With r2SCAN, we obtain for monoclinic Zn2Cu2PtNi2 [C2/m] a nearest neighbours (Ni–Cu) of 2.50 Å, a nearest neighbours (Ni–Zn) of 2.52 Å and a nearest neighbours (Ni–Pt) of 2.56 Å.

With r2SCAN, we obtain for orthorhombic PdRhCa3 [Fmmm] a nearest neighbours (Pd–Pd) of 2.63 Å and a nearest neighbours (Ca–Rh) of 2.86 Å.

With r2SCAN, we obtain for monoclinic AgAl2O6As [C2/c] a nearest neighbours (As–O) of 1.67 Å, a nearest neighbours (Al–O) of 1.77 Å and a nearest neighbours (Ag–O) of 2.40 Å.

Calculations on tetragonal AlGa2Rh3 [P4/mmm] with r2SCAN yield a nearest neighbours (Rh–Al) of 2.59 Å and a nearest neighbours (Rh–Ga) of 2.59 Å.

Calculations on rhombohedral InScS2 [R-3m] with r2SCAN yield a nearest neighbours (Sc–S) of 2.60 Å and a nearest neighbours (In–S) of 3.15 Å.

Calculations on LaCuZn3 [Cmcm] with r2SCAN yield a nearest neighbours (Cu–Zn) of 2.44 Å and a nearest neighbours (La–Cu) of 3.13 Å.

With r2SCAN, we obtain for cubic InCuRhMg [F-43m] a nearest neighbours (Mg–Cu) of 2.73 Å, a nearest neighbours (Mg–Rh) of 2.73 Å and a nearest neighbours (Rh–In) of 2.73 Å.

With r2SCAN+U, we obtain for trigonal PuNiYO6 [P-31c] a nearest neighbours (Pu–O) of 2.00 Å, a nearest neighbours (Ni–O) of 2.06 Å and a nearest neighbours (Y–O) of 2.28 Å.

With r2SCAN+rVV10, we obtain for tetragonal AlZn2CuTe4 [I-42m] a nearest neighbours (Cu–Te) of 2.57 Å, a nearest neighbours (Al–Te) of 2.63 Å and a nearest neighbours (Zn–Te) of 2.63 Å.

With r2SCAN+U, we obtain for K3PuO4 [Cmmm] a nearest neighbours (Pu–O) of 1.96 Å and a nearest neighbours (K–O) of 2.66 Å.

Calculations on monoclinic Rh4Ge3Si [Pm] with r2SCAN yield a nearest neighbours (Rh–Si) of 2.41 Å and a nearest neighbours (Rh–Ge) of 2.46 Å.

With r2SCAN, we obtain for tetragonal PdPaPN [P4/nmm] a nearest neighbours (Pa–N) of 2.29 Å and a nearest neighbours (Pd–P) of 2.44 Å.

With r2SCAN, we obtain for Ba2Ir2Ga5 [P4/mmm] a nearest neighbours (Ir–Ga) of 2.33 Å and a nearest neighbours (Ba–Ga) of 3.36 Å.

With r2SCAN+rVV10, we obtain for monoclinic UHg3Rb2Br6 [C2/m] a nearest neighbours (U–Br) of 2.77 Å, a nearest neighbours (Hg–Hg) of 3.33 Å and a nearest neighbours (Rb–Br) of 3.43 Å.

Calculations on tetragonal RuCuSr2O6 [I4/m] with r2SCAN yield a nearest neighbours (Cu–O) of 1.87 Å, a nearest neighbours (Ru–O) of 1.94 Å and a nearest neighbours (Sr–O) of 2.61 Å.

With r2SCAN, we obtain for orthorhombic CaSr5 [Cmmm] a nearest neighbours (Sr–Ca) of 4.19 Å and a nearest neighbours (Sr–Sr) of 4.20 Å.

Calculations on orthorhombic InAu8Ag4 [Pmm2] with r2SCAN yield a nearest neighbours (Au–In) of 2.72 Å, a nearest neighbours (Au–Au) of 2.84 Å, a nearest neighbours (Ag–Au) of 2.88 Å and a nearest neighbours (Ag–Ag) of 2.90 Å.

With r2SCAN, we obtain for FePdPt6 [P4/mmm] a nearest neighbours (Fe–Pt) of 2.72 Å, a nearest neighbours (Pt–Pt) of 2.72 Å and a nearest neighbours (Pd–Pt) of 2.77 Å.

Calculations on EuThV2O8 [I-4m2] with r2SCAN yield a nearest neighbours (V–O) of 1.72 Å, a nearest neighbours (Th–O) of 2.38 Å and a nearest neighbours (Eu–O) of 2.43 Å.

Calculations on orthorhombic UZnBa2Te5 [Cmc21] with r2SCAN+rVV10 yield a nearest neighbours (Zn–Te) of 2.58 Å, a nearest neighbours (U–Te) of 3.01 Å and a nearest neighbours (Ba–Te) of 3.40 Å.

Calculations on orthorhombic Ag2Rh3Sr8 [Cmmm] with r2SCAN yield a nearest neighbours (Sr–Rh) of 3.11 Å and a nearest neighbours (Sr–Ag) of 3.29 Å.

With r2SCAN, we obtain for Sm2Tl [Pmmn] a nearest neighbours (Sm–Tl) of 3.10 Å and a nearest neighbours (Sm–Sm) of 3.21 Å.

Calculations on triclinic MgCrVP2O8F2 [P1] with r2SCAN+U yield a nearest neighbours (P–O) of 1.51 Å, a nearest neighbours (V–O) of 1.87 Å, a nearest neighbours (Cr–F) of 1.88 Å and a nearest neighbours (Mg–F) of 1.94 Å.

Calculations on CaCuAsO4 [Imma] with r2SCAN yield a nearest neighbours (As–O) of 1.66 Å, a nearest neighbours (Cu–O) of 1.85 Å and a nearest neighbours (Ca–O) of 2.35 Å.

Calculations on orthorhombic NiCeSi2 [Cmcm] with r2SCAN yield a nearest neighbours (Ni–Si) of 2.30 Å and a nearest neighbours (Ce–Si) of 3.08 Å.

With r2SCAN, we obtain for Au2AgSn [Pmmn] a nearest neighbours (Au–Ag) of 2.94 Å and a nearest neighbours (Au–Sn) of 2.95 Å.

Calculations on trigonal AcTlTeO6 [P-31c] with r2SCAN yield a nearest neighbours (Te–O) of 1.94 Å, a nearest neighbours (Tl–O) of 2.26 Å and a nearest neighbours (Ac–O) of 2.54 Å.

With r2SCAN, we obtain for LiCeU2Se4 [P2/m] a nearest neighbours (Li–Se) of 2.88 Å, a nearest neighbours (U–Se) of 2.93 Å and a nearest neighbours (Ce–Se) of 2.97 Å.

Calculations on BaSnBi [Cmcm] with r2SCAN+rVV10 yield a nearest neighbours (Sn–Bi) of 3.29 Å and a nearest neighbours (Ba–Bi) of 3.57 Å.

Calculations on MgPd5Cu4 [P4/mmm] with r2SCAN yield a nearest neighbours (Pd–Cu) of 2.57 Å and a nearest neighbours (Mg–Pd) of 2.68 Å.

With r2SCAN+rVV10, we obtain for triclinic C10H13AgO2S2 [P-1] a nearest neighbours (H–C) of 1.08 Å, a nearest neighbours (C–O) of 1.26 Å, a nearest neighbours (C–C) of 1.39 Å, a nearest neighbours (C–S) of 1.80 Å and a nearest neighbours (Ag–O) of 2.27 Å.

With r2SCAN, we obtain for triclinic VLaON2 [P1] a nearest neighbours (V–N) of 1.69 Å, a nearest neighbours (V–O) of 1.86 Å and a nearest neighbours (La–O) of 2.41 Å.